Task: estimate the r²SCAN result for Sr2Lu2O5 in Pbam.
Answer: energy relative to competing phases 50 meV atom⁻¹ and cohesive energy of the solid 6.38 eV per atom

Task: estimate the r²SCAN+rVV10 result for Ca2Pd2Bi in Immm (remark: with spin-orbit coupling).
Answer: energy relative to competing phases 56 meV atom⁻¹

Task: estimate the r²SCAN+rVV10 result for CuMg3SbF5 in P21.
Answer: energy relative to competing phases 65 meV atom⁻¹

Q: What does r²SCAN+rVV10 give for BeSnBi2 in P3m1?
A: The energy relative to competing phases is 38 meV atom⁻¹ and the density of states at the Fermi level is 0.10 per eV per atom.